First-principles data

Crystal & Space group & Functional & Remark & Result \\
\hline
ZrN (100) [Fm-3m]/Ta3I7 (001) [Cmce] contact & - & r2SCAN+rVV10 with HSE06 band edges & this method failed a lab check: a barrier's change between two metals on one substrate & E_c − E_F at the interface 0.59 eV; E_F − E_v at the interface 0.65 eV \\
B4Co4TaY & P4/mmm & r2SCAN meta-GGA & - & unscreened Drude ħω_p 3.97 eV; smallest principal Drude plasma energy ħω_p 3.80 eV; energy of the lowest plasmon mode 19.98 eV; fraction of incident sunlight absorbed by an opaque specimen 44 %; visible light transmittance of a 10 nm film 25 %; energy width ΔE of the hyperbolic window 0.00 eV \\
Au3Ga2Zn & P4/mmm & r2SCAN meta-GGA & - & out-of-plane (c-axis) ρλ product 12.26 10⁻¹⁶ Ω m² \\
InSe3Tl2 & C2/c & r2SCAN+rVV10 & - & ρλ product along the least favorable axis 126 ×10⁻¹⁶ Ω m² \\
CoGa2Hf6 & P-62m & r2SCAN meta-GGA & - & mean atomic spin moment of cobalt including its induced spin density 0.36 μ_B \\
ScSe (100) [Fm-3m] on CoPt (001) [P4/mmm] & - & r2SCAN+rVV10 & - & work per unit area to separate the interface into two free surfaces 3.07 J/m²; shortest film–substrate distance 2.80 Å; V_CPD -2.06 eV \\
AgCuIn2S4 & P1 & MACE-MPA-0 (machine-learned potential) & - & V/N 24 Å³/atom \\
Ca4FeO24Si8Zn3 & P1 & r2SCAN+U shifted to the HSE06 gap & - & photon energy at which the direct absorption coefficient reaches 1 μm⁻¹ 5.94 eV; calculated excess of the optical onset over the energy gap 2.45 eV; photon energy at which the direct absorption coefficient reaches 10 μm⁻¹ 6.98 eV; linear absorption coefficient (direct transitions, 589 nm) 0.00 per μm; ideal solar cell efficiency η (thickness L = 0.5 μm, direct absorption) 0.0 % \\
InPtZr2 & P4/mmm & r2SCAN meta-GGA & - & wavelength at the reflectance minimum 400 nm; reflectivity at the dip 41 % \\
NH4NaSO4·2H2O & P212121 & r2SCAN+rVV10 & - & electron effective mass along the a axis 0.54 m₀; electron mass parallel to the b-axis 0.55 m₀; electron effective mass along c 0.56 m₀ \\
RhGe & Pnma & r2SCAN meta-GGA & - & bulk modulus 169 GPa \\
MoO4Ra & P21/c & r2SCAN+U & - & V/N 16 Å³/atom \\